{"formula": "orthorhombic Ca2NiC4", "sg": "Ibam", "xc": "r2SCAN meta-GGA", "splitting of the top two valence bands [eV]": 0.00}
{"formula": "rhombohedral Sr2Ti7O16", "sg": "R-3", "xc": "r2SCAN meta-GGA", "rms vibrational amplitude of strontium in the c direction at 298 K [Å]": 0.064, "r.m.s. amplitude of thermal vibration of Sr transverse to the c-axis at T = 298 K [Å]": 0.068, "rms vibrational amplitude of titanium in the c direction at 298 K [Å]": 0.069, "r.m.s. amplitude of thermal vibration of Ti transverse to the c-axis at T = 298 K [Å]": 0.070, "rms vibrational amplitude of oxygen in the c direction at 298 K [Å]": 0.070, "r.m.s. amplitude of thermal vibration of O transverse to the c-axis at T = 298 K [Å]": 0.074}
{"formula": "monoclinic LiAcSnSe3", "sg": "P21/m", "xc": "r²SCAN+rVV10", "mean atomic volume [Å³/atom]": 28.0}
{"formula": "hexagonal LaCo2Ga9", "sg": "P6/mmm", "xc": "r2SCAN meta-GGA", "E_f [eV atom⁻¹]": -0.32}
{"formula": "cubic ZrTi3N4", "sg": "Pm-3m", "xc": "r2SCAN meta-GGA", "average linear thermal expansion coefficient at 1000 K [ppm/K]": 10.8, "average linear thermal expansion coefficient at 1300 K [ppm/K]": 10.9}
{"formula": "pyrite-type CoPS(110) surface", "case": "ISPIN = 1", "xc": "r²SCAN+rVV10", "surface energy [J/m²]": 2.02}
{"formula": "orthorhombic CdGaON", "sg": "Pca21", "case": "300 K", "xc": "r2SCAN meta-GGA", "lattice thermal conductivity κL in the a direction [W/mK]": 13, "lattice contribution to the b-axis thermal conductivity [W/mK]": 12, "c-axis phonon thermal conductivity kph [W/mK]": 17}
{"formula": "monoclinic C2H5Cu2N5O5S", "sg": "P21/c", "xc": "r²SCAN+rVV10 shifted to the HSE06 gap", "long-wavelength limit of the optical refractive index n∞": 1.81, "ion-clamped dielectric constant": 3.27, "n(589 nm)": 1.87, "Δn (long-wavelength limit)": 0.221, "optical birefringence at 589 nm": 0.261, "Vd": 15}
{"formula": "cubic Ba2CoWO6", "sg": "Fm-3m", "case": "600 K", "xc": "r²SCAN+U", "wavenumber below which vibrational modes carry 50% of the heat current [cm-1]": 74, "wavenumber below which vibrational modes carry 90% of the heat current [cm-1]": 362}
{"formula": "orthorhombic Sr3PdAs2", "sg": "Pnma", "xc": "r²SCAN+rVV10", "nearest-neighbour Pd–As distance [Å]": 2.65, "nearest-neighbour Sr–Pd distance [Å]": 3.04}
{"formula": "orthorhombic MgInSiN3", "sg": "C2221", "xc": "r2SCAN meta-GGA", "magnetization M [Bohr magnetons per atom]": 0.00}
{"formula": "orthorhombic NbRuRhIr", "sg": "Pmmm", "xc": "r2SCAN meta-GGA", "electric field gradient Vzz at Rh [×10²¹ V/m²]": -1.98, "Rh quadrupolar asymmetry parameter ηQ": 0.38}
{"formula": "CsCl-type LaIn", "xc": "r2SCAN meta-GGA", "phonon cutoff energy [meV]": 19}
{"formula": "triclinic C10H10AgN2S8", "sg": "P-1", "xc": "optB88-vdW", "DOS near EF (about ±0.4 eV) [states/eV per atom]": 0.183}
{"formula": "tetragonal Ag2NiVS4", "sg": "P-42m", "xc": "r²SCAN+U and HSE06", "11 component of the elastic stiffness tensor in Voigt notation [GPa]": 56.0, "12 component of the elastic stiffness tensor in Voigt notation [GPa]": 14.1, "13 component of the elastic stiffness tensor in Voigt notation [GPa]": 13.9, "33 component of the elastic stiffness tensor in Voigt notation [GPa]": 75.8, "44 component of the elastic stiffness tensor in Voigt notation [GPa]": 9.2, "66 component of the elastic stiffness tensor in Voigt notation [GPa]": 6.2}
{"formula": "hexagonal K2PaF6", "sg": "P-62m", "xc": "r2SCAN meta-GGA", "mean atomic volume [Å³/atom]": 15.5}
{"formula": "triclinic ZrF4", "sg": "P-1", "xc": "r2SCAN meta-GGA", "energy above hull (E_hull) [meV per atom]": 45, "atomisation energy per atom [eV atom⁻¹]": 5.84, "density ρ [g cm⁻³]": 4.48, "experiment": "ZrF4 (C2/c): cohesive energy 5.85 eV per atom (heats of formation), density 4.6 g/cm³ (289 K)"}
{"formula": "Re2AlSi2", "sg": "I4/mmm", "xc": "vdW-DF-cx", "theoretical band-gap energy [eV]": 0.00}
{"formula": "BaAu11Al", "sg": "C2/m", "xc": "r2SCAN meta-GGA", "Drude plasma energy ħΩ_p [eV]": 4.52, "root-mean-square Fermi velocity [×10⁵ m/s]": 7.72, "product of resistivity and mean free path [×10⁻¹⁶ Ω m²]": 19.7, "lowest Drude plasma frequency [eV]": 3.82, "largest intraband plasma frequency [eV]": 5.24, "best-axis ρλ [×10⁻¹⁶ Ω m²]": 14.9}
{"formula": "rhombohedral K4La3YTe8", "sg": "R-3m", "xc": "r²SCAN+rVV10", "E_f [eV atom⁻¹]": -1.72}
{"formula": "hexagonal YAgPb", "sg": "P-62m", "xc": "r2SCAN meta-GGA", "interband part of Im ε(ω) at a photon energy of 3 eV": 17, "interband part of Im ε(ω) at a photon energy of 5 eV": 7.1}
{"formula": "hexagonal Sc3YN2", "sg": "P63/mmc", "xc": "r²SCAN+rVV10", "DOS near EF (about ±0.4 eV) [states/eV per atom]": 0.723}
{"formula": "triclinic In(SeO3)(OH)", "sg": "P-1", "case": "point defect Sn_{In}, 2i site at (0.31, 0.69, 0.49), under the growth conditions most favorable for the defect", "xc": "r²SCAN with HSE06 band edges", "remark": "further charges may be stable", "defect formation energy ΔHD,q (q = +1, EF = EV) [eV]": -1.99}
{"formula": "orthorhombic Al2W3O12", "xc": "SCAN", "mean atomic volume [Å³/atom]": 15.2}